compound; symmetry; system; functional; remark; result
AlSiAs3; Pnma; -; r²SCAN; -; "elastic constant C11 168 GPa; elastic constant C12 33.5 GPa; elastic constant C13 48.1 GPa; elastic constant C22 165 GPa; elastic constant C23 30.3 GPa; elastic constant C33 118 GPa"
BaCa2Bi2; P-3m1; -; HISS; -; hole eff. mass (directional harmonic avg.) 0.353 m_e
SrAg2SnSe4; I222; -; r2SCAN+rVV10 shifted to the HSE06 gap; -; "calculated energy difference ΔE (absorption onset minus band gap) 1.16 eV; E_onset (direct absorption, α = 10/μm) 2.50 eV; linear absorption coefficient (direct transitions, 589 nm) 2.7 per μm; limiting efficiency of a 0.5-micrometre-thick solar cell based on the direct absorption spectrum 7.5 %"
BaMgMo2O8; P-3m1; -; r²SCAN; without LO-TO splitting; highest phonon wavenumber at q = 0 (without LO–TO splitting) 967 cm⁻¹
MoSiP3O11; R-3c; -; HSE; -; calculated bandgap 4.38 eV
Hf2TiN3; P-3m1; -; r²SCAN; -; bulk modulus B 275 GPa
SrCu3; R-3m; (11-20)-oriented surface, 4.2 Å film; rev-vdW-DF2; -; average DOS within approximately ±0.2 eV of the Fermi level 0.408 states/eV per atom
C3H8ClNO4; P21/c; -; r2SCAN+rVV10; -; "2p-projected electron count per N site in the occupied bands 4.0; occupied N 2p band center relative to the valence band maximum -6.80 eV; 3p-projected electron count per Cl site in the occupied bands 1.4; occupied Cl 3p band center relative to the valence band maximum -7.07 eV"
tugtupite (Na4BeAlSi4O12Cl); -; magnesium incorporated on the sodium sublattice (Mg(Na)), 1 in 8; r²SCAN; -; "cell length a 8.595 Å; cell length c 8.859 Å; ⟨d⟩ from the doped site to its 5 NNs 2.197 Å; relative variation of the volume per atom -0.759 %"
film of TaB2(0001) on 6H SiC(0001)B; -; -; r2SCAN+rVV10 with HSE06 band edges; this method failed a lab check: a barrier's change between two metals on one substrate; "E_c − E_F at the interface 0.61 eV; E_F − E_v at the interface 2.31 eV"
BaSr2CaCl8; Pmmm; -; r2SCAN+rVV10; -; "Sr quadrupolar coupling constant C_Q (absolute value) 3.24 MHz; frequency of the uppermost Sr NQR line 0.512 MHz; principal EFG component V_zz at the Ca site 0.66 ×10²¹ V/m²; calcium electric field gradient (EFG) asymmetry parameter 0.46; Ca quadrupolar coupling constant C_Q (absolute value) 0.647 MHz; frequency of the uppermost Ca NQR line 0.136 MHz"
DyZn12; I4/mmm; -; r²SCAN; -; "ω_p 5.9 eV; ⟨v_F²⟩^(1/2) 1.08 ×10⁶ m/s; N(E_F) for both spins 0.17 per eV per atom; electron–phonon coupling constant λ 0.28; λ_tr 0.30; median phonon energy weighted by α_tr²F(ω)/ω 12 meV"